Computed values

With HSE06, we obtain for a lanthanum pentaphosphide(001) slab (P2_1/m, monoclinic) (La-terminated, with 2 P beneath, from the bulk band edges) a surface ionization energy of 3.70 eV.

Calculations on a substitutionally disordered alloy of B0.077Ga0.923N (F-43m, cubic) with HSE06 yield a theoretical band gap with spin-orbit coupling of 3.24 eV.